[r²SCAN] Li3Au2As2 in R-3m: total magnetic moment = 0.00 μB per formula unit
[r2SCAN+rVV10] Cu2ZrBr6 in C2: magnetic moment per formula unit = 0.00 μB
[r2SCAN+rVV10] ZrTiCu in I4mm, No. 107: total magnetic moment = 0.00 μB/formula unit
[r²SCAN] Co3CdN in Pm-3m: net magnetic moment = 3.75 μB/formula unit
[r²SCAN] Sc5Ge3 in P63/mcm, No. 193: magnetic moment per formula unit = 0.00 μB
[r²SCAN] NiAu8Zn2 in C2/m, No. 12: net magnetic moment = 0.00 μB/formula unit
[r²SCAN] calcium magnesium oxide in R-3m, No. 166: magnetic moment per formula unit = 0.00 μB
[rMS-RPBEl] Mo12Co3Ir in Fm-3, No. 202 (remark: another spin order may be lower): magnetic moment per formula unit = 5.93 μB
[r2SCAN+rVV10] LiPb2NdS4 in Cmmm, No. 65 (remark: 4f moments left out): net moment = 0.00 μB/formula unit
[PBE+U] NaCoNiF6 in P42nm, No. 102 (remark: another spin order may be lower): total spin moment per formula unit = 2.00 μB
[HSE06+D3] PbHg2Cl8 in C2/m, No. 12: magnetic moment per formula unit = 0.00 μB
[r²SCAN] CoFe2N3 in Imm2, No. 44: magnetic moment per formula unit = 0.00 μB
[BEEF-vdW] Co4PdNi in Cm (remark: another spin order may be lower): magnetic moment per formula unit = 7.68 μB
[r²SCAN] CsNdSb4O12 in P-31m (remark: 4f moments left out): total spin moment = 0.00 μB per formula unit
[r2SCAN+D4] LuO(OH)·H2O in P21, No. 4: total magnetic moment = 0.00 μB per formula unit
[GGA-PBEsol] MnCu2Al3 in Cmmm, No. 65: net magnetic moment = 0.00 μB per formula unit
[r²SCAN] Mn4Au2CN in P-3m1, No. 164: total magnetic moment per formula unit = 0.00 μB
[optB86b-vdW] beta-FeB in Pnma: magnetic moment = 1.15 μB per formula unit
[r²SCAN] MnFe14Ge in Cmmm, No. 65: net moment m per formula unit = 39.4 μB
[GGA-PBE] WMo2VS8 in P3m1 (remark: another spin order may be lower): total moment μ_tot = 0.71 μB per formula unit
[r²SCAN] Hf8RuTe6 in Pmmn: magnetic moment per formula unit = 0.00 μB
[r2SCAN+rVV10] ScOBr in Pmmn: magnetic moment = 0.00 μB/formula unit
[r2SCAN+rVV10] Tl2CdO2Cl4 in P21/m, No. 11: net magnetic moment = 0.00 μB per formula unit
[HSE] Y2GaS in Cmcm, No. 63: total moment μ_tot = 0.00 μB per formula unit